BaCoTeO6 in C2; r2SCAN+U; magnitude of C_Q(Co): 139 MHz; maximum cobalt nuclear quadrupole resonance (NQR) frequency: 29.1 MHz; principal EFG component V_zz at the Te site: 5.27 ×10²¹ V/m²; tellurium electric field gradient (EFG) asymmetry parameter: 0.18
potassium sodium gallium antimonide K2NaGaSb2 in Ibam; r2SCAN+rVV10; magnitude of C_Q(Na): 1.87 MHz; maximum sodium nuclear quadrupole resonance (NQR) frequency: 0.945 MHz; principal EFG component V_zz at the Ga site: 0.67 ×10²¹ V/m²; gallium electric field gradient (EFG) asymmetry parameter: 0.75; magnitude of C_Q(Ga): 2.78 MHz; maximum gallium nuclear quadrupole resonance (NQR) frequency: 1.52 MHz